Calculated properties

1. hcp Mg (space group P63/mmc): MEAM (force field) unit-cell volume (2 atoms) 46.35 Å³, volume per atom 23.17 Å³
2. Fe$_{2}$NiSe$_{4}$ (space group C2/m): r²SCAN (remark: doubtful) unit cell volume 248.7 Å³, number of formula units Z 2
3. Ti$_{2}$Hg$_{3}$Cs$_{2}$S$_{8}$ (space group P$\bar{1}$): HSE12s volume of the unit cell 444.9 Å³, number of atoms in the cell 15
4. Sn$_{2}$Cd$_{2}$NAs$_{3}$ (space group C2): SOGGA unit cell volume (16 atoms) 382.3 Å³
5. Ca$_{4}$AsS$_{2}$Cl (space group I4/mmm): GGA-PBEsol unit-cell volume 376.6 Å³, number of formula units Z 2
6. SnHfO$_{4}$ (space group P2$_{1}$/m): r²SCAN volume of the conventional unit cell 137.7 Å³, number of atoms in the cell 12
7. CoTe (space group P63/mmc): r²SCAN volume of the conventional unit cell 74.60 Å³, number of formula units Z 2
8. Zn$_{2}$Cd$_{2}$MgO$_{5}$ (space group R3m): GGA-PBE unit cell volume (hexagonal axes) 422.6 Å³, number of atoms in the cell 30, volume per atom 14.09 Å³
9. chopinite Mg$_{3}$P$_{2}$O$_{8}$ (space group P2$_{1}$/c): HSE06 conventional cell volume 287.3 Å³, number of formula units Z 2
10. ZnInAlS4 (space group I-4): PET-MAD-S 1.6+D3(BJ) (machine-learned potential) unit cell volume 306.9 Å³, number of atoms in the cell 14, volume per atom 21.92 Å³
11. NiTiP (space group Pnma): r2SCAN+rVV10 cell volume V (Z = 4) 146.6 Å³, volume per atom 12.22 Å³
12. ZnPdLa$_{2}$Sb$_{2}$O$_{2}$ (space group P$\bar{4}$m2): r²SCAN unit cell volume (8 atoms) 169.7 Å³, volume per atom 21.21 Å³